{"compound": "AlV3O6", "space_group": "R3, no. 146", "method": "SOGGA", "remark": "not the ground state", "unit cell volume (hexagonal axes) [Å³]": 284.6, "number of atoms in the cell": 30, "volume per atom [Å³]": 9.485}
{"compound": "ZrCu2Ag", "space_group": "Fm-3m, no. 225", "method": "SCAN", "volume of the conventional unit cell [Å³]": 244.3, "number of atoms in the cell": 16, "volume per atom [Å³]": 15.27}
{"compound": "Cr4PdGaS8", "space_group": "F-43m, no. 216", "method": "DFT (PBEsol)", "volume of the conventional unit cell (56 atoms) [Å³]": 957.1}
{"compound": "Ca4RhGa3", "space_group": "Pmm2", "method": "DFT (r2SCAN)", "cell volume V [Å³]": 202.2, "number of atoms in the cell": 8}
{"compound": "Lu3PbC", "space_group": "Pm-3m, no. 221", "method": "hybrid DFT (HSE06)", "unit cell volume (Z = 1) [Å³]": 110.0}
{"compound": "ordered Hf0.5Ti0.5Si", "space_group": "Pmc21, no. 26", "method": "PET-OMat-S (machine-learned potential)", "conventional cell volume [Å³]": 129.1, "number of atoms in the cell": 8, "volume per atom [Å³]": 16.14}
{"compound": "KFeAlH6", "space_group": "P312, no. 149", "method": "DFT (r2SCAN)", "cell volume V [Å³]": 93.24, "number of atoms in the cell": 9, "volume per atom [Å³]": 10.36}
{"compound": "TiNbMo14", "space_group": "Cmmm, no. 65", "method": "DFT (PBEsol)", "volume of the unit cell [Å³]": 494.8, "number of formula units Z": 2}
{"compound": "RhVS4", "space_group": "P21/c, no. 14", "method": "r²SCAN+rVV10", "conventional cell volume (Z = 4) [Å³]": 419.3, "volume per atom [Å³]": 17.47}
{"compound": "InBr3", "space_group": "C2/m, no. 12", "method": "SevenNet-l3i5+D3(BJ) (machine-learned potential)", "cell volume V [Å³]": 503.8, "number of atoms in the cell": 16, "volume per atom [Å³]": 31.49}
{"compound": "V2AlC MAX phase", "space_group": "P63/mmc, no. 194", "method": "PET-OMat-S (machine-learned potential)", "unit cell volume (8 atoms) [Å³]": 96.14}
{"compound": "AgAlTe2", "space_group": "Amm2", "method": "PBE+D3(BJ)", "unit cell volume [Å³]": 208.7, "number of atoms in the cell": 8}
{"compound": "C19H38O7", "space_group": "P1, no. 1", "method": "r²SCAN+rVV10", "cell volume V [Å³]": 457.0, "number of formula units Z": 1}
{"compound": "Ni31Si12", "space_group": "P321", "method": "BLYP", "volume of the unit cell [Å³]": 498.8, "number of formula units Z": 1, "volume per atom [Å³]": 11.60}
{"compound": "C40 VSi2", "space_group": "P6222, no. 180", "method": "DFT (PBEsol)", "unit cell volume [Å³]": 112.0, "number of formula units Z": 3}
{"compound": "YVO2(SeO3)2", "space_group": "P21/c, no. 14", "method": "hybrid DFT (HSE06)", "cell volume V (Z = 4) [Å³]": 795.8}
{"compound": "Tl2HgSe2", "space_group": "Pbam", "method": "r²SCAN+rVV10", "unit cell volume [Å³]": 296.6, "number of formula units Z": 2}
{"compound": "ZnGa2Te4", "space_group": "I-42m, no. 121", "method": "r²SCAN+rVV10", "volume of the unit cell (14 atoms) [Å³]": 419.2}
{"compound": "VWO5", "space_group": "I4mm, no. 107", "method": "MACE-MPA-0 (machine-learned potential)", "cell volume [Å³]": 244.5, "number of formula units Z": 2, "volume per atom [Å³]": 17.46}
{"compound": "BaTiS3", "space_group": "C2/m, no. 12", "method": "rev-vdW-DF2", "cell volume V (Z = 4) [Å³]": 461.1, "volume per atom [Å³]": 23.05}
{"compound": "VIr3", "space_group": "Pm-3m, no. 221", "method": "optB88-vdW", "unit cell volume (4 atoms) [Å³]": 56.74}
{"compound": "Li2SO4·H2O", "space_group": "P21, no. 4", "method": "SCAN", "unit cell volume (20 atoms) [Å³]": 202.4}
{"compound": "RhPt2", "space_group": "I41/amd", "method": "OFR2", "unit-cell volume (24 atoms) [Å³]": 350.2}
{"compound": "TlNi2Te3", "space_group": "P-3m1, no. 164", "method": "r²SCAN+rVV10", "unit cell volume (Z = 2) [Å³]": 285.8}
{"compound": "RhAl5", "space_group": "P4/mmm, no. 123", "method": "OFR2", "cell volume [Å³]": 90.73, "number of atoms in the cell": 6}
{"compound": "Ta2Hg", "space_group": "I4/mmm", "method": "DFT (r2SCAN)", "volume of the unit cell (Z = 2) [Å³]": 112.4}
{"compound": "GaAlP2", "space_group": "P3m1, no. 156", "method": "DFT (r2SCAN)", "unit cell volume [Å³]": 82.36, "number of formula units Z": 1, "volume per atom [Å³]": 20.59}
{"compound": "WSiC2", "space_group": "Pmc21, no. 26", "method": "DFT (PBEsol)", "volume of the conventional unit cell (Z = 2) [Å³]": 87.38}
{"compound": "Fe3Pt2Ni2", "space_group": "P-1", "method": "DFT (r2SCAN)", "unit cell volume (7 atoms) [Å³]": 89.00, "volume per atom [Å³]": 12.71}
{"compound": "antifluorite K2S", "method": "DFT (PBE)", "cell volume V (Z = 4) [Å³]": 416.4}
{"compound": "InBAsSb", "space_group": "Pmm2, no. 25", "method": "PET-MAD-S 1.6 (machine-learned potential)", "remark": "doubtful: it relaxed to a cell whose proportions differ from the given one's by over 8%", "unit cell volume (4 atoms) [Å³]": 90.25, "volume per atom [Å³]": 22.56}
{"compound": "ZnBe4Te5", "space_group": "I-4", "method": "DFT (r2SCAN)", "cell volume V (20 atoms) [Å³]": 474.6}